Calculated properties

P4ON6 (Pnnm)
functional: DFT-r2SCAN
elastic constant (C44): 68.2 GPa
elastic constant (C55): 68.8 GPa
elastic constant (C66): 100 GPa

Ta2Ba2O7 (C2/m)
functional: DFT-r2SCAN
elastic constant (C44): 26.3 GPa
elastic constant (C55): 30.1 GPa
elastic constant (C66): 19.0 GPa
elastic constant (C15): -11.4 GPa
elastic constant (C25): 18.4 GPa
elastic constant (C35): 4.6 GPa

Al2Au4Cu3 (C2/m)
functional: DFT-r2SCAN
elastic constant (C46): -18.8 GPa

RuCo3La8 (Cm)
functional: DFT-r2SCAN
elastic constant (C46): 0.6 GPa